## C12H12NO2P (space group No. 4)
r2SCAN+rVV10 results
2p orbital population per O atom (occupied states): 4.8
occupied O 2p band center relative to the valence band maximum: -2.96 eV
2p orbital population per N atom (occupied states): 3.7
occupied N 2p band center relative to the valence band maximum: -4.17 eV

## MgZnTe2 (space group P-4m2), 4 + 4 superlattice
rMS-RPBEl results
atomic volume: 31.8 Å3/atom

## CrFeMgO4 (space group No. 74), 300 K
r2SCAN+U results
median mean free path of heat-carrying phonons: 180 nm
κ-weighted median phonon speed: 4.3 km/s
median relaxation time τ of the heat carriers: 35 ps

## ScZn6Zr2, slab cut parallel to the (10-10) plane, approximately 13 Å in thickness, {11-20}-oriented in the parent hexagonal frame, indium in place of the outermost zinc
PBEsol results
calculated energy band gap: 0.00 eV